Simulation summary

Calculations on FePt3Si4 in R3 with SevenNet-l3i5 (machine-learned potential) yield a unit-cell volume (hexagonal axes) of 332.5 Å³, a number of formula units Z of 3 and a volume per atom of 13.85 Å³.
With r2SCAN, we obtain for YIrH6 in R-3m a volume of the conventional unit cell (hexagonal axes) of 200.5 Å³, a number of atoms in the cell of 24 and a volume per atom of 8.356 Å³.
With r2SCAN, we obtain for VCo in Pm-3m a volume of the unit cell of 24.10 Å³ and a number of atoms in the cell of 2.
Calculations on CsCl-type ZrOs with PW91 yield a unit-cell volume (2 atoms) of 35.31 Å³ and a volume per atom of 17.66 Å³.
With r2SCAN, we obtain for LiAl2 in Fd-3m a cell volume (Z = 8) of 439.4 Å³.
With r2SCAN, we obtain for VFeNi2B3 in Pnma a volume of the conventional unit cell of 242.8 Å³ and a number of formula units Z of 4.
Calculations on K3B6O10Cl in R3m with r²SCANh yield a volume of the conventional unit cell (hexagonal axes) of 774.6 Å³ and a number of formula units Z of 3.
Calculations on Li3AlVS4 in P21/m with r²SCAN+rVV10 yield a conventional cell volume of 307.3 Å³ and a number of formula units Z of 2.